We ran r²SCAN on orthorhombic Zr3Se (Pnma) and found that its plasma frequency is 2.37 eV, its rms Fermi velocity is 2.71 ×10⁵ m/s, its resistivity times mean free path is 25.1 ×10⁻¹⁶ Ω m², its lowest plasma frequency is 2.27 eV, its highest plasma frequency is 2.54 eV and its resistivity times mean free path along best axis is 21.4 ×10⁻¹⁶ Ω m².

We ran r²SCAN on cubic CuAgAuAl (F-43m) and found that its plasma frequency is 8.85 eV, its rms Fermi velocity is 13.5 ×10⁵ m/s and its resistivity times mean free path is 8.47 ×10⁻¹⁶ Ω m².

When trigonal Nb3Fe8In (P3m1) is calculated with r²SCAN, the plasma frequency is 1.93 eV, the rms Fermi velocity is 1.57 ×10⁵ m/s, the resistivity times mean free path is 22.9 ×10⁻¹⁶ Ω m², the lowest plasma frequency is 1.90 eV, the highest plasma frequency is 1.98 eV and the resistivity times mean free path along best axis is 21.4 ×10⁻¹⁶ Ω m².

When tetragonal Y5Ir4Cu (P4/mmm) is calculated with r²SCAN, the plasma frequency is 3.52 eV, the rms Fermi velocity is 5.14 ×10⁵ m/s, the resistivity times mean free path is 22.8 ×10⁻¹⁶ Ω m², the lowest plasma frequency is 3.45 eV, the highest plasma frequency is 3.66 eV and the resistivity times mean free path along best axis is 21.7 ×10⁻¹⁶ Ω m².

When SnS (P63mc) is calculated with r2SCAN+rVV10, the plasma frequency is 0.28 eV, the rms Fermi velocity is 2.13 ×10⁵ m/s, the lowest plasma frequency is 0.22 eV, the highest plasma frequency is 0.37 eV and the resistivity times mean free path along best axis is 869 ×10⁻¹⁶ Ω m².

We ran r²SCAN on rhombohedral Y4AuZn2Al (R-3m) and found that its plasma frequency is 3.66 eV, its rms Fermi velocity is 4.47 ×10⁵ m/s, its resistivity times mean free path is 17.4 ×10⁻¹⁶ Ω m², its lowest plasma frequency is 3.40 eV, its highest plasma frequency is 3.79 eV and its resistivity times mean free path along best axis is 16.1 ×10⁻¹⁶ Ω m².

We ran r²SCAN on orthorhombic Y3GeS2 (Immm) and found that its plasma frequency is 4.10 eV, its rms Fermi velocity is 7.66 ×10⁵ m/s, its resistivity times mean free path is 22.7 ×10⁻¹⁶ Ω m², its lowest plasma frequency is 3.80 eV, its highest plasma frequency is 4.38 eV and its resistivity times mean free path along best axis is 20.6 ×10⁻¹⁶ Ω m².

When tetragonal Ti4AgIn5 (P4/mmm) is calculated with r²SCAN, the plasma frequency is 2.71 eV, the rms Fermi velocity is 3.03 ×10⁵ m/s, the resistivity times mean free path is 22.4 ×10⁻¹⁶ Ω m², the lowest plasma frequency is 1.34 eV, the highest plasma frequency is 3.18 eV and the resistivity times mean free path along best axis is 16.8 ×10⁻¹⁶ Ω m².

We ran r²SCAN on rhombohedral SrNiPd2Ga4 (R-3m) and found that its plasma frequency is 5.31 eV, its rms Fermi velocity is 7.44 ×10⁵ m/s, its resistivity times mean free path is 13.9 ×10⁻¹⁶ Ω m², its lowest plasma frequency is 2.74 eV, its highest plasma frequency is 6.21 eV and its resistivity times mean free path along best axis is 10.4 ×10⁻¹⁶ Ω m².

When monoclinic Sr2Ir2Si (C2/c) is calculated with r²SCAN, the plasma frequency is 2.28 eV, the rms Fermi velocity is 3.88 ×10⁵ m/s, the resistivity times mean free path is 39.3 ×10⁻¹⁶ Ω m², the lowest plasma frequency is 1.40 eV, the highest plasma frequency is 3.16 eV and the resistivity times mean free path along best axis is 22.5 ×10⁻¹⁶ Ω m².

We ran r2SCAN+rVV10 on trigonal CaEuAu2Bi2 (P3m1) and found that its plasma frequency is 1.12 eV, its rms Fermi velocity is 4.57 ×10⁵ m/s, its resistivity times mean free path is 201 ×10⁻¹⁶ Ω m², its lowest plasma frequency is 0.65 eV, its highest plasma frequency is 1.30 eV and its resistivity times mean free path along best axis is 161 ×10⁻¹⁶ Ω m².

When tetragonal La2Pt4GaSn3 (P-4m2) is calculated with r²SCAN, the plasma frequency is 4.11 eV, the rms Fermi velocity is 5.27 ×10⁵ m/s, the resistivity times mean free path is 16.2 ×10⁻¹⁶ Ω m², the lowest plasma frequency is 2.22 eV, the highest plasma frequency is 4.78 eV and the resistivity times mean free path along best axis is 12.1 ×10⁻¹⁶ Ω m².

We ran r²SCAN on orthorhombic Ca2CoIr2 (Immm) and found that its plasma frequency is 4.11 eV, its rms Fermi velocity is 5.53 ×10⁵ m/s, its resistivity times mean free path is 18.3 ×10⁻¹⁶ Ω m², its lowest plasma frequency is 1.65 eV, its highest plasma frequency is 5.99 eV and its resistivity times mean free path along best axis is 9.34 ×10⁻¹⁶ Ω m².

When tetragonal MgZr6In (P4/mmm) is calculated with r²SCAN, the plasma frequency is 2.89 eV, the rms Fermi velocity is 2.73 ×10⁵ m/s, the resistivity times mean free path is 17.6 ×10⁻¹⁶ Ω m², the lowest plasma frequency is 2.84 eV, the highest plasma frequency is 2.91 eV and the resistivity times mean free path along best axis is 17.2 ×10⁻¹⁶ Ω m².

We ran r²SCAN on tetragonal HfPt6Al (P4/mmm) and found that its plasma frequency is 3.52 eV, its rms Fermi velocity is 3.90 ×10⁵ m/s, its resistivity times mean free path is 17.2 ×10⁻¹⁶ Ω m², its lowest plasma frequency is 3.40 eV, its highest plasma frequency is 3.58 eV and its resistivity times mean free path along best axis is 16.7 ×10⁻¹⁶ Ω m².

We ran r²SCAN on tetragonal Cr2Mn3Ga (P4/mmm) and found that its plasma frequency is 4.06 eV, its rms Fermi velocity is 3.79 ×10⁵ m/s, its resistivity times mean free path is 13.0 ×10⁻¹⁶ Ω m², its lowest plasma frequency is 2.46 eV, its highest plasma frequency is 4.66 eV and its resistivity times mean free path along best axis is 10.2 ×10⁻¹⁶ Ω m².

We ran r²SCAN on trigonal Ba3LaTi2O9 (P-3m1) and found that its plasma frequency is 1.12 eV, its rms Fermi velocity is 1.45 ×10⁵ m/s, its resistivity times mean free path is 59.2 ×10⁻¹⁶ Ω m², its lowest plasma frequency is 0.24 eV, its highest plasma frequency is 1.36 eV and its resistivity times mean free path along best axis is 40.2 ×10⁻¹⁶ Ω m².

When monoclinic FeCoPd2 (Cm) is calculated with r²SCAN, the plasma frequency is 5.91 eV, the rms Fermi velocity is 6.03 ×10⁵ m/s, the resistivity times mean free path is 11.0 ×10⁻¹⁶ Ω m², the lowest plasma frequency is 5.44 eV, the highest plasma frequency is 6.42 eV and the resistivity times mean free path along best axis is 8.19 ×10⁻¹⁶ Ω m².

When hexagonal Zr6InSn (P-6m2) is calculated with r²SCAN, the plasma frequency is 2.57 eV, the rms Fermi velocity is 3.28 ×10⁵ m/s, the resistivity times mean free path is 25.8 ×10⁻¹⁶ Ω m², the lowest plasma frequency is 1.96 eV, the highest plasma frequency is 3.49 eV and the resistivity times mean free path along best axis is 14.0 ×10⁻¹⁶ Ω m².

We ran r²SCAN on orthorhombic Y2Co2GeC (Immm) and found that its plasma frequency is 1.57 eV, its rms Fermi velocity is 2.75 ×10⁵ m/s, its resistivity times mean free path is 60.2 ×10⁻¹⁶ Ω m², its lowest plasma frequency is 1.14 eV, its highest plasma frequency is 2.03 eV and its resistivity times mean free path along best axis is 43.6 ×10⁻¹⁶ Ω m².

We ran r²SCAN on hexagonal LaSc3 (P-6m2) and found that its plasma frequency is 2.55 eV, its rms Fermi velocity is 2.51 ×10⁵ m/s, its resistivity times mean free path is 21.4 ×10⁻¹⁶ Ω m², its lowest plasma frequency is 1.29 eV, its highest plasma frequency is 2.99 eV and its resistivity times mean free path along best axis is 16.0 ×10⁻¹⁶ Ω m².

When CaAuIn4 (Cmcm) is calculated with r²SCAN, the plasma frequency is 4.49 eV, the rms Fermi velocity is 8.38 ×10⁵ m/s, the resistivity times mean free path is 22.4 ×10⁻¹⁶ Ω m², the lowest plasma frequency is 4.15 eV, the highest plasma frequency is 5.10 eV and the resistivity times mean free path along best axis is 18.7 ×10⁻¹⁶ Ω m².

We ran r²SCAN on CaFeAuP (P4/nmm) and found that its plasma frequency is 2.79 eV, its rms Fermi velocity is 3.78 ×10⁵ m/s, its resistivity times mean free path is 27.9 ×10⁻¹⁶ Ω m², its lowest plasma frequency is 1.73 eV, its highest plasma frequency is 3.19 eV and its resistivity times mean free path along best axis is 22.6 ×10⁻¹⁶ Ω m².

We ran r2SCAN+U on monoclinic TlNi(SO4)2 (C2/m) and found that its plasma frequency is 0.31 eV, its rms Fermi velocity is 0.98 ×10⁵ m/s, its resistivity times mean free path is 614 ×10⁻¹⁶ Ω m², its lowest plasma frequency is 0.18 eV, its highest plasma frequency is 0.44 eV and its resistivity times mean free path along best axis is 335 ×10⁻¹⁶ Ω m².